DFT results

| compound | space group | functional | magnetic moment [μB/atom] |
|---|---|---|---|
| Cd2P3I | C2/c | hybrid DFT (HSE06) | 0.00 |
| γ-TeO2 | - | DFT (r2SCAN) | 0.00 |
| EuTaCN | R3m | DFT (r2SCAN) | 0.00 |
| Si4Sb | R-3m | r²SCAN+rVV10 | 0.00 |
| YCdSb | P4/nmm | DFT (r2SCAN) | 0.00 |
| ZrIBr | Pnma | rev-vdW-DF2 | 0.00 |
| manganese palladium fluoride (MnPd2F6) | P-31m | hybrid DFT (HSE06) | 0.11 |
| barium copper telluride (BaCu2Te2) | I4/mmm | DFT (PBE) | 0.00 |